DFT results

(NH4)2PO3F·H2O [P21/c, No. 14]
functional: r2SCAN+rVV10
energy above the convex hull: 11 meV/atom
cohesive energy of the solid: 3.88 eV per atom
crystallographic density Dx: 1.60 g/cm3

Br4Rb2S [I4/mmm, No. 139]
functional: HSE
c33: 17.19 GPa
c44: 4.93 GPa
νH: 0.261
isotropic aggregate VP: 2.245 km s⁻¹
isotropic aggregate VS: 1.276 km s⁻¹
Debye temperature from elastic constants: 124.5 K

O6RuSrTe [P312, No. 149], -2.25% (0001) biaxial strain, out-of-plane dimension fixed
functional: HSE
magnetic moment: 0.2 μB/atom

barium platinum sulfide BaPt2S3 [P41212, No. 92], F_{S} defect, 8b site (0.17, 0.26, 0.75), under growth conditions most favorable to the defect
functional: r2SCAN with HSE06 band edges
remark: further charges may be stable
defect formation energy at the valence band maximum (q = +1): 1.45 eV
defect formation energy at the valence band maximum (q = 0): 2.44 eV
defect formation energy at the valence band maximum (q = -1): 3.29 eV

Ba2SnSe3F2 [Pnma], at 300 K
functional: r2SCAN+rVV10
cubic force at classical thermal amplitudes (% of harmonic): 21
percent 4-phonon contribution to τ⁻¹ of heat-carrying phonons: 6
percentage of κ_lat carried by phonon coherences: 10

calcium zinc manganese oxide Ca2ZnMnO5 [Cmc21, No. 36]
functional: r2SCAN+U shifted to the HSE06 gap
static index of refraction (electronic only): 2.14
optical dielectric constant: 4.58
real refractive index (589 nm): 2.25
long-wavelength birefringence: 0.175
Δn at 589 nm: 0.226
direct absorption edge (α = 1 μm⁻¹): 3.10 eV

Sc-Rh-Ga compound Sc2RhGa [P4/mmm, No. 123]
functional: r²SCAN
average QTAIM atomic volume of Sc: 11.0 Å3
average QTAIM atomic volume of Rh: 24.7 Å3
average QTAIM atomic volume of Ga: 23.9 Å3

barium palladium rhodium germanide BaPdRhGe2 [F222, No. 22], at a pressure of 0.5 GPa
functional: LDA
near-Fermi-level density of states (DOS, window half-width ≈ 0.4 eV): 0.578 states/eV per atom

Pm-Ag compound Pm3Ag2 [P4/mmm, No. 123], (105) facet
functional: r²SCAN
specific surface energy: 0.9 J/m²

Ba3Ti2O6 [I4/mmm]
functional: r²SCAN
superconducting critical temperature Tc at μ* = 0.10: 0.13 K
superconducting critical temperature Tc at μ* = 0.16: 0.00 K

Br2Cl2Li2V [Cmmm, No. 65]
functional: r2SCAN+U
effective mass of holes in the c direction: 4.0 mₑ
mh* along a: 31 mₑ
hole effective mass along b: 42 mₑ

C9H6O7Sr [P-1, No. 2], p-type conduction
functional: HSE06 + spin-orbit coupling
thermopower at 900 K for a doping level of 1e+18 cm⁻³: 768 μV/K
thermopower at 900 K for a doping level of 1e+19 cm⁻³: 569 μV/K
thermopower at 900 K for a doping level of 1e+20 cm⁻³: 370 μV/K
thermopower at 900 K for a doping level of 1e+21 cm⁻³: 168 μV/K

Y4GeSe3 [I4/mmm]
functional: r²SCAN
electron occupation of the 4d subshell per yttrium atom: 2.1
electron occupation of the 4s subshell per germanium atom: 1.3
mean energy of the filled germanium 4s states measured from the Fermi level: -8.73 eV
electron occupation of the 4p subshell per germanium atom: 3.3
mean energy of the filled germanium 4p states measured from the Fermi level: -2.22 eV
electron occupation of the 4p subshell per selenium atom: 4.6

nickel indium phosphide Ni5InP [P4/mmm, No. 123]
functional: LDA
atomic volume: 12 Å^3/atom

TiRuW2N4 [Pmm2]
functional: rSCAN
calculated energy band gap: 0.0 eV

palladium tin selenide PdSnSe4 [C2/m, No. 12], conduction electrons
functional: r2SCAN + spin-orbit coupling
remark: The undoped crystal's own electrons and holes change the coefficient by 10 μV/K or more up to 10¹⁹ per cm³ at 300 K, up to 10²⁰ at 600 K and up to 10²⁰ at 900 K, and the second set's often at heavier doping and lower temperature too. Those values hang on the gap, and on giving electrons and holes the same relaxation time. r2SCAN usually makes a gap too narrow. HSE06 gives these bands a gap of 0.32 eV
thermopower at 300 K for a doping level of 1e+18 cm⁻³: -64 μV/K
thermopower at 300 K for a doping level of 1e+19 cm⁻³: -297 μV/K
thermopower at 300 K for a doping level of 1e+20 cm⁻³: -190 μV/K
thermopower at 300 K for a doping level of 1e+21 cm⁻³: -77 μV/K